First-principles data

Q: What does PBE+D3(BJ) give for monoclinic InSe (C2/m)?
A: The conventional cell volume (Z = 4) is 205.9 Å³.

Task: estimate the PET-MAD-S 1.6+D3(BJ) (machine-learned potential) result for wurtzite magnesium telluride.
Answer: cell volume 132.7 Å³ and number of atoms in the cell 4

Task: estimate the vdW-DF3-opt1 result for hexagonal ZrHfN<sub>2</sub> (P6<sub>3</sub>/mmc).
Answer: unit cell volume (8 atoms) 93.57 Å³

Q: What does DFT-PBEsol give for monoclinic Cu<sub>3</sub>AgPt<sub>2</sub> (Pm)?
A: The unit cell volume (6 atoms) is 81.56 Å³.

Task: estimate the MACE-MPA-0 (machine-learned potential) result for In$_2$GaAlO$_4$ (P$\bar{3}$1m).
Answer: unit cell volume 310.3 Å³ and number of formula units Z 3

Q: What does r2SCAN+U give for rhombohedral HfNiF<sub>6</sub> (R-3)?
A: The unit cell volume (hexagonal axes) is 339.4 Å³ and the number of atoms in the cell is 24.

Q: What does DFT-PBEsol give for tetragonal LaCaS<sub>2</sub>F (P4/nmm)?
A: The unit cell volume is 221.1 Å³, the number of formula units Z is 2 and the volume per atom is 22.11 Å³.

Task: estimate the optB86b-vdW result for monoclinic Se<sub>5</sub>O<sub>4</sub> (P2).
Answer: cell volume 200.4 Å³ and number of atoms in the cell 9

Q: What does DFT-PBEsol give for rhombohedral MoNb<sub>2</sub>HfO<sub>6</sub> (R3)?
A: The unit cell volume (hexagonal axes) is 345.9 Å³ and the number of formula units Z is 3.

Task: estimate the DFT-PBEsol result for rhombohedral TiTaCa<sub>2</sub>O<sub>6</sub> (R3).
Answer: volume of the conventional unit cell (hexagonal axes) 350.7 Å³ and number of atoms in the cell 30

Task: estimate the DFT-PBE result for orthorhombic MgNa<sub>2</sub>Cl<sub>4</sub> (Pbam).
Answer: unit-cell volume (14 atoms) 323.0 Å³

Task: estimate the PET-MAD-S 1.6 (machine-learned potential) result for Pt4BiSb3Se4 (Cm).
Answer: cell volume 553.4 Å³, number of formula units Z 2 and volume per atom 23.06 Å³

Q: What does DFT-HSE06 give for orthorhombic CuPt (Pmma)?
A: The unit cell volume is 54.36 Å³ and the number of atoms in the cell is 4.

Task: estimate the DFT-PBEsol result for orthorhombic Hg<sub>2</sub>ZnSSe<sub>2</sub> (Cmc2<sub>1</sub>).
Answer: volume of the unit cell 608.1 Å³ and number of formula units Z 4

Q: What does r2SCAN+rVV10 give for cubic SnRa<sub>3</sub>O (Pm-3m)?
A: The unit cell volume is 176.8 Å³, the number of formula units Z is 1 and the volume per atom is 35.37 Å³.

Q: What does HISS+SOC give for rhombohedral BaPbO<sub>3</sub> (barium lead oxide) (R-3)?
A: The unit-cell volume (hexagonal axes) is 508.5 Å³ and the number of formula units Z is 6.

Task: estimate the r2SCAN+rVV10 result for rhombohedral Hf<sub>6</sub>Na<sub>2</sub>N<sub>7</sub> (R-3m).
Answer: unit cell volume (hexagonal axes) 591.8 Å³ and number of atoms in the cell 45

Q: What does DFT-r2SCAN give for Ti5Cu3As6 (P-3m1)?
A: The unit-cell volume is 230.6 Å³, the number of formula units Z is 1 and the volume per atom is 16.47 Å³.

Task: estimate the DFT-r2SCAN result for tetragonal GaAu<sub>5</sub>Mg<sub>4</sub> (P4/mmm).
Answer: cell volume V (Z = 1) 174.2 Å³

Task: estimate the rSCAN result for half-Heusler CuMgSb (F-43m).
Answer: cell volume V (Z = 4) 236.9 Å³

Task: estimate the PW91 result for antiperovskite Rb3AuO (Pm-3m).
Answer: unit-cell volume 175.3 Å³ and number of atoms in the cell 5

Q: What does DFT-PBE give for cubic Ag<sub>3</sub>Li (Fm-3m)?
A: The unit-cell volume (Z = 4) is 273.1 Å³.

Task: estimate the DFT-PBEsol result for CsSnAs (P63mc).
Answer: conventional cell volume 209.6 Å³ and number of formula units Z 2

Q: What does DFT-HSE06 give for monoclinic Ga<sub>2</sub>AlRb<sub>3</sub>O<sub>6</sub> (C2/m)?
A: The unit cell volume (Z = 2) is 305.8 Å³.